DFT results

| Crystal | Symmetry | Case | Theory | Effective mass of electrons [m0] |
|---|---|---|---|---|
| C6H12N3OP | R3m, rhombohedral | 2 GPa | PBEsol+D3(BJ) | 0.97 |